Simulation summary

| compound | symmetry | case | method | inelastic mean free path of electrons at 5 eV by G0W0 [nm] |
|---|---|---|---|---|
| orthorhombic PdNi2S4 | Imma, No. 74 | start: r²SCAN | G0W0@r2SCAN | 2.2 |